Calculated properties

Within r2SCAN+rVV10, C₇H₁₀N₂O₆ in C2/c, #15 is found to have a cell volume V (100 atoms) of 809.0 Å³.

Within DFT-PBE, PtPdCo₂Si₄ in Pm, #6 is found to have a unit cell volume (8 atoms) of 107.6 Å³ and a volume per atom of 13.45 Å³.

Within DFT-r2SCAN, Pt2CuGa in I4/mmm is found to have a conventional cell volume (8 atoms) of 111.4 Å³.

Hf₂TiRu in P4/mmm, #123 was studied in DFT-r2SCAN, where its unit-cell volume equals 73.02 Å³, its number of formula units Z equals 1 and its volume per atom equals 18.26 Å³.

Cs₂MgGeS₄ in I4̄2m, #121 was studied in B1WC, where its conventional cell volume equals 443.3 Å³ and its number of formula units Z equals 2.

Within DFT-PBEsol, MoVC₂ in R3̄m, #166 is found to have a conventional cell volume (hexagonal axes) of 113.4 Å³, a number of atoms in the cell of 12 and a volume per atom of 9.453 Å³.

GaGeBr in Cmcm, #63 was studied in DFT-r2SCAN, where its cell volume (Z = 4) equals 332.5 Å³.

Within DFT (LDA), α-manganese(II) telluride in P6₃/mmc, #194 is found to have a conventional cell volume of 85.89 Å³ and a number of atoms in the cell of 4.

In₆Si₅ in R3̄c, #167 was studied in PET-MAD-S 1.6 (machine-learned potential), where its unit cell volume (hexagonal axes, Z = 6) equals 1586 Å³ and its volume per atom equals 24.03 Å³.

CoPdGeSi in Pm, #6 was studied in DFT-r2SCAN, where its conventional cell volume (Z = 2) equals 109.7 Å³.

iridium trifluoride (IrF₃) in R3̄c, #167 was studied in SevenNet-l3i5 (machine-learned potential), where its volume of the unit cell (hexagonal axes, 24 atoms) equals 306.8 Å³ and its volume per atom equals 12.78 Å³.

TaWC in P3m1, #156 was studied in DFT-r2SCAN, where its unit cell volume (Z = 1) equals 39.27 Å³.

YCuS₂ in Pnma, #62 was studied in DFT-r2SCAN, where its cell volume V (16 atoms) equals 331.5 Å³ and its volume per atom equals 20.72 Å³.

PtBr3 in C2/c was studied in DFT-PBEsol, where its conventional cell volume equals 852.5 Å³ and its number of atoms in the cell equals 32.

Hf₆Ru₂Pd₅Al₁₆ in I4/mmm, #139 was studied in DFT-r2SCAN, where its volume of the conventional unit cell (58 atoms) equals 929.2 Å³ and its volume per atom equals 16.02 Å³.

trigonal magnesium antimonide was studied in DFT-PBEsol, where its unit cell volume (5 atoms) equals 128.1 Å³ and its volume per atom equals 25.62 Å³.